Computed values

hexagonal KMo3S3 [P63/m, hexagonal] / r2SCAN+rVV10 / ΔEf -0.94 eV atom⁻¹
La3ScAs4 [Pm-3m] / PET-OMAD-S (machine-learned potential) / ΔEf -1.30 eV atom⁻¹
monoclinic GeNb2O6 [Cc, monoclinic] / r2SCAN with independent particles and HSE06's gap, at 589 nm / birefringence at 589 nm (if below the direct band gap) 0.215 / n at 589 nm (for ħω < direct Eg) 2.52
trigonal HfNbN [P3m1, trigonal], on the lattice of HfMoN / DFT-r2SCAN / phonon-limited in-plane resistivity ρab at room temperature 28.52 uOhm cm / phonon-limited electrical resistivity ρc at room temperature 21.78 uOhm cm / electron-phonon mass enhancement parameter λ 0.219 / 300 K electron mean free path 11.97 nm